When LaPt₂GaSi (No. 129) is calculated with r²SCAN, the electrons per atom (filled shells, La 5d) is 2.1, the band centre from the Fermi level (filled shells, La 5d) is -2.86 eV, the electrons per atom (filled shells, La 4f) is 0.2, the band centre from the Fermi level (filled shells, La 4f) is -2.25 eV, the electrons per atom (filled shells, Pt 5d) is 8.9 and the band centre from the Fermi level (filled shells, Pt 5d) is -3.90 eV.
When FrLa₂CuS₄ (No. 63) is calculated with r2SCAN+rVV10, the volume is 27.3 Å³ per atom.
We ran HSE on hole carriers in ErAgSi (No. 189) and found that its Seebeck coefficient at 600 K (doping 1e+18 per cm³) is -19 μV/K, its Seebeck coefficient at 600 K (doping 1e+19 per cm³) is -19 μV/K, its Seebeck coefficient at 600 K (doping 1e+20 per cm³) is -13 μV/K and its Seebeck coefficient at 600 K (doping 1e+21 per cm³) is 49 μV/K.
We ran r²SCAN on a (10-12)-oriented surface of AlB2-type chromium diboride (No. 191) and found that its surface energy is 2.59 J/m².